Computed values

Formula	Symmetry	Theory	Energy of formation [eV per atom]
Ti3WMo2B4	Amm2	r2SCAN	-0.69